First-principles data

MoB(0 0 1) surface (Pnma) was studied in r²SCAN, where its surface energy equals 3.12 J/m².
Within r²SCAN+D3(BJ)+SOC, the (100) surface of Sc4Zr5 (I4/mmm) (9.5 Å film) (remark: doubtful: it includes the strain energy of another functional's geometry) is found to have a surface energy of 1.87 J/m².